Computed values

Crystal & Symmetry & Method & Result \\
\hline
K$_5$AgI$_6$ & No. 12 & r²SCAN+rVV10 & per-atom electron population of the occupied K(3p) states 6.0; occupied K 3p band center relative to the valence band maximum -12.79 eV; per-atom electron population of the occupied Ag(4d) states 10; occupied Ag 4d band center relative to the valence band maximum -2.07 eV; per-atom electron population of the occupied I(5p) states 5.7; occupied I 5p band center relative to the valence band maximum -1.16 eV \\
TiVPd$_4$ & No. 47 & r2SCAN & cell volume per atom 14.8 Å³ per atom \\